First-principles data

## Pb1 S5 Sn4 (R3̄m, #166)
r2SCAN+SOC results
unit cell volume (hexagonal axes, Z = 3): 745.9 Å³